Simulation summary

We ran PBEsol on Si: silicon with 1 C, 2 O and 2 H added, structure f8aeed and found that its energy from the start is -7.58 eV.